{"formula": "Al2NP", "sg": "P3m1, No. 156", "xc": "r2SCAN+D3(BJ)-ATM", "cell volume (8 atoms) [Å³]": 109.8}
{"formula": "CaBi2InO6", "sg": "R3, No. 146", "xc": "r2SCAN meta-GGA", "cell volume (hexagonal axes) [Å³]": 444.0, "number of formula units Z": 3, "volume per atom [Å³]": 14.80}
{"formula": "wurtzite CdTe", "sg": "P63mc", "xc": "GGA-PBEsol", "cell volume (4 atoms) [Å³]": 136.9}
{"formula": "lanthanum oxyhydroxide", "sg": "P2_1/m, No. 11", "xc": "r2SCAN meta-GGA", "cell volume [Å³]": 107.5, "number of atoms in the cell": 8, "volume per atom [Å³]": 13.44}
{"formula": "SrRu2Si2", "sg": "I4/mmm, No. 139", "xc": "OFR2", "cell volume (10 atoms) [Å³]": 179.7}
{"formula": "zinc diarsenide", "sg": "Pna2_1, No. 33", "xc": "r2SCAN meta-GGA", "cell volume (Z = 4) [Å³]": 279.8, "volume per atom [Å³]": 23.32}
{"formula": "B2 ZrRu", "xc": "GGA-PBE", "cell volume [Å³]": 34.93, "number of atoms in the cell": 2, "volume per atom [Å³]": 17.46}
{"formula": "NaSnP", "sg": "P3m1, No. 156", "xc": "r2SCAN+rVV10", "cell volume [Å³]": 75.66, "number of atoms in the cell": 3}
{"formula": "FeSb", "sg": "Pmma", "xc": "r2SCAN+rVV10", "cell volume [Å³]": 157.0, "number of atoms in the cell": 8, "volume per atom [Å³]": 19.63}
{"formula": "spinel cadmium indate", "xc": "PET-MAD-S 1.6 (machine-learned potential)", "cell volume (56 atoms) [Å³]": 776.9, "volume per atom [Å³]": 13.87}
{"formula": "Cs4Sr4AsPBi2", "sg": "I4mm", "xc": "r2SCAN meta-GGA", "cell volume [Å³]": 1087, "number of atoms in the cell": 24}
{"formula": "InGaAlAs3", "sg": "Cm", "xc": "AM05", "cell volume [Å³]": 294.9, "number of formula units Z": 2}
{"formula": "ZrNbMo", "sg": "P3m1, No. 156", "xc": "WC", "cell volume [Å³]": 53.86, "number of atoms in the cell": 3}
{"formula": "Ga3Nb3N8", "sg": "Pm, No. 6", "xc": "SevenNet-l3i5 (machine-learned potential)", "cell volume [Å³]": 198.8, "number of atoms in the cell": 14}
{"formula": "TiNbSiC", "sg": "P6_3mc, No. 186", "xc": "HSE06 hybrid DFT", "cell volume [Å³]": 104.7, "number of formula units Z": 2}
{"formula": "ordered Hg0.2Mg0.8Te", "sg": "I-4, No. 82", "xc": "r2SCAN meta-GGA", "cell volume [Å³]": 681.0, "number of atoms in the cell": 20, "volume per atom [Å³]": 34.05}
{"formula": "TiTa2WN4", "sg": "P3m1", "xc": "GGA-PBEsol", "cell volume [Å³]": 81.64, "number of formula units Z": 1}
{"formula": "LaBe2Si2", "sg": "I4/mmm, No. 139", "xc": "r2SCAN+rVV10", "cell volume (10 atoms) [Å³]": 159.9}
{"formula": "wurtzite CdS", "sg": "P63mc", "xc": "DFT-LDA", "cell volume [Å³]": 95.95, "number of formula units Z": 2}
{"formula": "TaAl", "sg": "P4/mmm, No. 123", "xc": "SCAN", "cell volume (Z = 1) [Å³]": 32.60}
{"formula": "Pr2CN2O2", "sg": "P-3m1, No. 164", "xc": "SevenNet-0 (machine-learned potential)", "cell volume [Å³]": 114.4, "number of atoms in the cell": 7}
{"formula": "TiCo2", "sg": "I4_1/amd, No. 141", "xc": "GGA-PBEsol", "cell volume [Å³]": 274.8, "number of formula units Z": 8, "volume per atom [Å³]": 11.45}
{"formula": "Ir12Zn7Al4Si", "sg": "P-3m1, No. 164", "xc": "r2SCAN meta-GGA", "cell volume (Z = 1) [Å³]": 321.1, "volume per atom [Å³]": 13.38}
{"formula": "C16H12N2NiO8S4", "sg": "P-1, No. 2", "xc": "r2SCAN+rVV10", "cell volume (Z = 1) [Å³]": 470.8}
{"formula": "BaY2PtO5", "sg": "P4/mbm, No. 127", "xc": "r2SCAN meta-GGA", "cell volume (18 atoms) [Å³]": 252.0, "volume per atom [Å³]": 14.00}
{"formula": "Mg2CdPd3Zn2", "sg": "Immm, No. 71", "xc": "HSE06 hybrid DFT", "cell volume [Å³]": 254.3, "number of atoms in the cell": 16}
{"formula": "titanium hydride", "sg": "P4_2/mnm, No. 136", "xc": "GGA-PBEsol", "remark": "doubtful: it relaxed to a cell whose proportions differ from the given one's by over 8%", "cell volume (Z = 2) [Å³]": 46.51}
{"formula": "CaNi5", "sg": "P6/mmm, No. 191", "xc": "GGA-PBE", "cell volume [Å³]": 83.04, "number of formula units Z": 1, "volume per atom [Å³]": 13.84}
{"formula": "In2AlN3", "sg": "Cmc2_1, No. 36", "xc": "RPBE", "cell volume [Å³]": 345.2, "number of formula units Z": 4, "volume per atom [Å³]": 14.38}
{"formula": "GdPd", "sg": "Cmcm, No. 63", "xc": "HSE06+D3", "cell volume [Å³]": 173.1, "number of formula units Z": 4}
{"formula": "Na2Hg2CaBi2", "sg": "R-3m, No. 166", "xc": "GGA-PBEsol", "cell volume (hexagonal axes) [Å³]": 615.1, "number of formula units Z": 3, "volume per atom [Å³]": 29.29}
{"formula": "NiRh3Zr8", "sg": "P422, No. 89", "xc": "SevenNet-l3i5 (machine-learned potential)", "cell volume [Å³]": 238.9, "number of formula units Z": 1, "volume per atom [Å³]": 19.91}